{"formula": "orthorhombic Y3VO6", "sg": "Cmc2_1", "xc": "DFT-HSE06", "remark": "the magnetic order is undecided", "total magnetic moment per formula unit [μB]": 2.0}
{"formula": "cubic LiMn4Fe3O12", "sg": "Im-3", "xc": "PBE+U", "remark": "another spin order may be lower", "total magnetic moment per formula unit [μB]": 1.0}
{"formula": "orthorhombic UO2Br", "sg": "Cmcm", "xc": "LDA+U+SOC", "net magnetic moment [μB/formula unit]": 0.19}
{"formula": "trigonal CsPd3Se3S", "sg": "P3m1", "xc": "DFT-r2SCAN", "total spin moment per formula unit [μB]": 0.83}
{"formula": "rhombohedral FePd4", "sg": "R-3m", "xc": "PBE+rVV10L", "remark": "another spin order may be lower", "total magnetic moment [μB/formula unit]": 4.11}
{"formula": "tetragonal Ce4AsTe3", "sg": "I4/mmm", "xc": "r²SCAN+rVV10", "net moment per formula unit [μB]": 0.10}
{"formula": "hexagonal LuPdGa", "sg": "P-62m", "xc": "DFT-r2SCAN", "net moment [μB/formula unit]": 0.00}
{"formula": "LiTiO(PO4)", "sg": "P21/c", "xc": "DFT-r2SCAN", "magnetic moment [μB per formula unit]": 0.00}
{"formula": "monoclinic Ca2FeN2", "sg": "C2/m", "xc": "DFT-r2SCAN", "magnetic moment [μB/formula unit]": 0.00}
{"formula": "cubic Rb3LiAg2Si3Te9", "sg": "P2_13", "xc": "r²SCAN+rVV10", "magnetic moment per formula unit [μB]": 0.00}
{"formula": "trigonal RuCoRh", "sg": "P3m1", "xc": "LAK", "remark": "another spin order may be lower", "total magnetic moment [μB/formula unit]": 2.40}
{"formula": "orthorhombic NiBeAl3", "sg": "Cmcm", "xc": "DFT-r2SCAN", "total magnetic moment [μB per formula unit]": 0.00}